First-principles data

Task: estimate the PET-OMat-S (machine-learned potential) result for VGeO4 (space group I-4, No. 82) (-3% strain along [001], no Poisson relaxation).
Answer: lowest q = 0 optical phonon frequency ν_opt (minus sign if imaginary) 126.2 1/cm

Task: estimate the HSE06 hybrid DFT result for a (001) slab of Ba2CaWN4 (space group Fddd, No. 70) (Ba-terminated, with Ca beneath, from the bulk band edges).
Answer: surface ionization energy 2.54 eV

Task: estimate the WC result for Ca2MgPAs (space group Cmc21, No. 36).
Answer: directional harmonic mean hole mass ⟨1/mh*⟩⁻¹ 2.732 m₀

Task: estimate the r2SCAN meta-GGA result for Hf3Cu6Ga5 (space group Immm).
Answer: unscreened intraband plasma energy 3.60 eV, minimum Drude plasma frequency over polarization directions 3.02 eV, first (lowest) plasmon energy 14.94 eV, −ε1/ε2 at 633 nm 0.03, solar absorptance of an opaque sample 43 % and daylight transmittance of a 10 nm film 28 %

Q: What does r²SCAN+rVV10 give for AgCu2AlTe4 (space group I-42m, No. 121)?
A: The volume per atom is 27.2 Å3/atom.

Q: What does r2SCAN meta-GGA give for Sc4Pt2Ga5 (space group P2/m, No. 10)?
A: The resistivity × MFP, worst axis is 27.8 ×10⁻¹⁶ Ω m².

Task: estimate the HSE06 hybrid DFT result for Li2ZnGeS4 (space group Pna21).
Answer: computed smallest direct gap 3.90 eV and computed Eg (with SOC) 3.88 eV
Experimentally, Li2ZnGeS4 (β, monoclinic, Pc) has a band gap of 3.49 eV.

Task: estimate the r2SCAN meta-GGA result for a Cl dopant on an O site (Cl_O) in double perovskite Sr2CoNbO6 (space group Fm-3m, No. 225) (1 in every 24 substituted).
Answer: mean distance between the dopant and its 2 nearest neighbours 2.359 angstrom and relative change in volume per atom 9.528 %

Task: estimate the r2SCAN meta-GGA result for Ba3SrIr2O9 (space group P-3m1, No. 164).
Answer: saturation magnetization 0.21 T and DOS spin polarization at EF -100 %

Task: estimate the r2SCAN meta-GGA result for SrIrO4 (space group C2/c, No. 15).
Answer: computed VBM–CBM gap 0.75 eV

Q: What does r²SCAN+SOC give for BaRh3Sn2 (space group P6/mmm, No. 191) ((11-20) plane strained biaxially by -3%)?
A: The average in-plane stress (tensile positive) is -7.842 GPa.

Q: What does HSE06 hybrid DFT give for holes trapped by the film itself in Al18.18O63.64Zr18.18 glass (remark: this method failed its lab check; a learned potential made the glass)?
A: The standard deviation over sites of the +2/+1 transition level above the valence band edge is 0.18 eV, the standard deviation over sites of the +1/0 transition level above the valence band edge is 0.11 eV and the standard deviation over sites of the +2/0 transition level above the valence band edge is 0.12 eV.

Q: What does r2SCAN meta-GGA give for WPt (space group Amm2, No. 38)?
A: The computed VBM–CBM gap is 0.00 eV.

Task: estimate the HSE06+SOC result for electrons in Ca2MgSbN (space group P4/mmm).
Answer: maximum PF/τ at 300 K 2.7 ×10¹⁰ W/(m K² s), maximum PF/τ at 600 K 5.0 ×10¹⁰ W/(m K² s) and maximum PF/τ at 900 K 12 ×10¹⁰ W/(m K² s)

Task: estimate the r²SCAN with HSE06 band edges result for Mg on Cu's site in CuBO2 (space group I-42d) (in the growth that favours it most).
Answer: formation energy (EF = Eg/2) 1.28 eV

Task: estimate the HSE06 hybrid DFT result for Ba2BiScO6 (space group Fm-3m, No. 225).
Answer: electronic dielectric constant 4.33, refractive index 2.08, Δn 0.000, sub-bandgap reflectance 0.123 and electronic polarizability 18.5 Å³ per formula unit

Q: What does r²SCAN+rVV10 give for Cs2Rb2CdSb2 (space group R-3m, No. 166)?
A: The heat of formation is -0.54 eV/atom.

Task: estimate the r2SCAN meta-GGA result for Ca5RhAg4 (space group P4/mmm, No. 123).
Answer: Im ε_inter at ħω = 3 eV 3.5 and Im ε_inter at ħω = 5 eV 3.6

Q: What does r2SCAN meta-GGA give for Zr2CoZn16 (space group R3m, No. 160)?
A: The volume per atom is 14.5 Å3/atom.

Task: estimate the r2SCAN meta-GGA result for V2Co9Ga (space group P4/mmm).
Answer: volume per atom 11.0 Å3/atom

Task: estimate the G0W0 with spin-orbit coupling result for CaSiTeO6 (space group P312, No. 149).
Answer: computed VBM–CBM gap 6.61 eV

Q: What does r²SCAN shifted to the HSE06 gap+SOC give for Pb3P6O6N8 (space group P-3, No. 147)?
A: The refractive index n (λ → ∞) is 2.12, the electronic dielectric constant is 4.49, the index of refraction n for 589 nm light is 2.18, the optical birefringence (λ → ∞) is 0.034, the birefringence (λ = 589 nm) is 0.038 and the νd is 27.

Task: estimate the r2SCAN meta-GGA result for ordered Mg0.5Cd0.5O (space group Pmmn, No. 59).
Answer: K/G 2.00, vl 6.43 km/s, shear wave velocity 3.52 km/s, average elastic wave velocity vm 3.93 km/s, Debye temperature 522 K and minimum lattice contribution to the thermal conductivity 1.5 W m⁻¹ K⁻¹

Q: What does HSE06 hybrid DFT give for CaLaNb2O3N3 (space group Pm, No. 6)?
A: The computed VBM–CBM gap is 2.61 eV.